Simulation summary

r2SCAN+rVV10 predicts that the (0001) facet of Tl6Se2S in R-3 has a surface energy of 0.18 J/m².

r2SCAN+rVV10 predicts that the (001) facet of KAg2SbS4 in I-42m has a surface energy of 0.31 J/m².

r2SCAN predicts that the (10-11) facet of ScHfN2 in P63/mmc has a surface energy of 2.09 J/m².

PBEsol+D3(BJ) gives the (100) facet of U2W in I4/mmm (t_film = 8.5 Å) a surface energy of 3.79 J/m².